Computed values

- cubic InAg2Ca (Fm-3m, #225): PBEsol lowest optical phonon frequency at Γ (imaginary shown as negative) 71.14 cm^-1
- La2SnSb (Cmcm): r2SCAN+rVV10 bare plasma frequency ωpl 2.05 eV, vF,rms 3.21 ×10⁵ m/s, product of resistivity and mean free path 42.8 ×10⁻¹⁶ Ω m², smallest principal plasma frequency 1.67 eV, plasma frequency along the direction where it is highest 2.59 eV, product of resistivity and electron mean free path along the most favourable axis 25.2 ×10⁻¹⁶ Ω m²
- tetragonal Sn2Ti2Sc2N (I4/mmm, #139): r2SCAN largest local spin moment inside an integration sphere 0.38 μ_B
- CaNiVO(PO4)2 (Pnma), (100) surface, ending in half a plane of O over P, Ca, O, O, half a plane of O and V: r2SCAN+U out-of-plane displacement of outer oxygen atoms (positive away from the slab centre) -0.51 Å
- MgWxMo1−xO4 (x = 0.35) (P2/c, #13), random substitutional alloy: r2SCAN E_f -2.5 eV atom⁻¹
- SrMgIn4 (Immm): r2SCAN E_f -0.3 eV atom⁻¹
- monoclinic Sc7O2N5 (C2/m, #12): r2SCAN smallest principal plasma frequency ħω_p 4.47 eV, principal plasma energy ratio ħω_p,mid/ħω_p,max 0.94, planar-surface αs 45 %, light transmittance τv of a layer of thickness 10 nm under daylight illumination 95 %, LSPR quality factor −ε′/ε″ (λ = 633 nm) 0.55, reflectivity R(λ = 633 nm) 34 %
- zincblende ZnSe: PBEsol+U theoretical min. direct gap 1.353 eV; vs measured: band gap = 2.69 eV (direct)
- TaCoB4 (P6/mmm): r2SCAN Fermi-level density of states 0.17 per eV per atom
- zeta-V2O5, temperature: 300: Boltzmann equation in the hybrid HSE06 average lattice thermal conductivity at room temperature from the Boltzmann transport equation (HSE06) 4.10 W/(m·K), phonon thermal conductivity κph in the direction where it is lowest, from the Boltzmann equation with HSE06 at room temperature 1.97 W/(m·K), anisotropy factor κ_lat(max)/κ_lat(min) at room temperature from the BTE with the HSE06 hybrid functional 3.32, HSE06-BTE average phonon linewidth normalized by frequency at room temperature 3.19 %, relative coherence contribution to the lattice thermal conductivity at room temperature (BTE, HSE06) 13.54 %; vs measured: V2O5 (Pmmn): thermal conductivity = 4.4 W/(m K) (298 K)
- ScHfPdPt (F-43m): r2SCAN real part ε1 of the complex permittivity for 633 nm light -6.8, imaginary part of the dielectric constant at a wavelength of 633 nm 7.8
- CrB-type NbB: vdW-DF2 E_f -0.6 eV atom⁻¹